DFT results

Within r2SCAN+U, Fe3O2(PO4)2 in P2_1/c, monoclinic is found to have an electron effective mass for density of states calculations of 9.9 m_e, a Nc at 300 K of 7.8e+20 cm⁻³, a spacing of the two lowest conduction bands in the spin channel of the CBM of 1.26 eV, an effective mass (holes) of 9.1 m_e, a density of states effective mass of holes of 12 m_e and a NV (300 K) of 9.9e+20 cm⁻³. Within r2SCAN+rVV10, Hf2SbTe2 in R-3m, rhombohedral is found to have a Hf 5d projected DOS at the Fermi level (states/eV per Hf atom) of 0.61, a Sb 5s projected DOS at the Fermi level (states/eV per Sb atom) of 0.010, a Sb 5p projected DOS at the Fermi level (states/eV per Sb atom) of 0.080, a Te 5s projected DOS at the Fermi level (states/eV per Te atom) of 0.004 and a Te 5p projected DOS at the Fermi level (states/eV per Te atom) of 0.14. CdO in R3m (+2% uniaxial strain along [0001], other dimensions held) was studied in DFT-PBEsol, where its strain energy per atom equals 2.502 meV atom⁻¹ and its uniaxial stress (tension positive) equals 2.495 GPa. Within DFT-r2SCAN, K2LiGaF6 in Fm-3m is found to have a D_calc of 3.59 g/cc, a formation energy ΔEcp relative to the most competing phases of -33 meV atom⁻¹ and a cohesive energy of the solid of 4.26 eV/atom. Ca2Ni3CuGe4 (calcium nickel copper germanide) in P-4m2, tetragonal was studied in DFT-r2SCAN, where its calcium electric field gradient (Vzz) equals 0.91 ×10²¹ V/m², its quadrupole asymmetry parameter for calcium equals 0.31, its magnitude of CQ(Ca) equals 0.899 MHz, its highest-frequency Ca NQR line equals 0.191 MHz, its copper electric field gradient (Vzz) equals 1.63 ×10²¹ V/m² and its quadrupole asymmetry parameter for copper equals 0.00. AuInAg2 in P4mm (on the lattice of AuInSn2) was studied in r2SCAN-L, where its calculated VBM–CBM gap equals 0.00 eV. Within r2SCAN+U, FeSb3(PO4)6 in R3, rhombohedral is found to have a K0 of 71 GPa. Within DFT-HSE06, RhTc2O8 (rhodium technetium oxide) in C2/m, monoclinic is found to have a calculated VBM–CBM gap of 0.32 eV.